Ta8Pt [I4/mmm] | r²SCAN (remark: metallic, and in good metals electrons carry most of the heat) | Pugh's ductility index (B/G): 2.66 | longitudinal acoustic velocity: 4.37 km s⁻¹ | transverse acoustic velocity: 2.19 km s⁻¹ | average speed of sound: 2.45 km s⁻¹ | Debye temperature θ$_D$: 281 K | κ$_{min}$: 0.72 W m⁻¹ K⁻¹